Simulation summary

HfSiO4 in I41/amd (at 3 GPa) was studied in DFT-PBEsol (remark: doubtful), where its directional harmonic mean hole mass ⟨1/mh*⟩⁻¹ equals 2.279 m0.